Calculated properties

Cs3V2O2F7 in C2/c by r2SCAN (remark: another spin order may be lower) => magnetic moment per formula unit 2.00 μB
Mg2FeIr4Ge3 in P-4m2 by PBEsol+SOC (remark: another spin order may be lower) => magnetic moment per formula unit 3.04 μB